First-principles data

Li2CrO3 in Fddd by harmonic phonons (r²SCAN+U, with PBEsol+U's Born charges) => ratio of the lowest phonon gap's upper edge to its lower (1 if there is no gap) by r2SCAN+U 1, zero-point energy by r2SCAN+U 75.1 meV per atom, vibrational entropy at 298 K by r2SCAN+U 85.2 J/(mol K), harmonic heat capacity at 298 K by r2SCAN+U 108.6 J/(mol K)
Pt2CrO6 in Pmn21 by r²SCAN+U, harmonic => ratio of the lowest phonon gap's upper edge to its lower (1 if there is no gap) by r2SCAN+U 1.06, zero-point energy by r2SCAN+U 77.7 meV per atom, vibrational entropy at 298 K by r2SCAN+U 140.4 J/(mol K)
orthorhombic Li3VF6 by harmonic phonons (r²SCAN+U, with PBEsol+U's Born charges) => ratio of the lowest phonon gap's upper edge to its lower (1 if there is no gap) by r2SCAN+U 1, zero-point energy by r2SCAN+U 58.0 meV per atom, vibrational entropy at 298 K by r2SCAN+U 205 J/(mol K), harmonic heat capacity at 298 K by r2SCAN+U 203 J/(mol K)
Li3CoO2(O2)2 in R-3m by r²SCAN+U, harmonic => ratio of the lowest phonon gap's upper edge to its lower (1 if there is no gap) by r2SCAN+U 1.6, zero-point energy by r2SCAN+U 75.3 meV per atom, vibrational entropy at 298 K by r2SCAN+U 158 J/(mol K), harmonic heat capacity at 298 K by r2SCAN+U 183 J/(mol K)